r²SCAN run on VNiPt6 (space group P4/mmm) finished: V 3d electron count per atom (filled states) = 3.7, occupied V 3d band center relative to the Fermi level = -2.47 eV, Ni 3d electron count per atom (filled states) = 8.7, occupied Ni 3d band center relative to the Fermi level = -1.89 eV, Pt 5d electron count per atom (filled states) = 8.9, occupied Pt 5d band center relative to the Fermi level = -3.79 eV
HSE run on HgGa4As4S (space group R3m) finished: κ_L along the highest-κ_L direction (BTE, HSE06, 300 K) = 9.16 W/mK